Task: estimate the r²SCAN result for Na2In2B2P4O18H2 (P2_1/c).
Answer: field gradient Vzz (B) -0.27 ×10²¹ V/m², field gradient's asymmetry (B) 0.81, quadrupole coupling size (B) 0.265 MHz and highest NQR line (B) 0.146 MHz

Task: estimate the r²SCAN result for OsNaKO4 (I-4).
Answer: field gradient Vzz (K) 0.65 ×10²¹ V/m², field gradient's asymmetry (K) 0.00, quadrupole coupling size (K) 0.946 MHz, highest NQR line (K) 0.473 MHz, field gradient Vzz (Na) 0.31 ×10²¹ V/m² and field gradient's asymmetry (Na) 0.00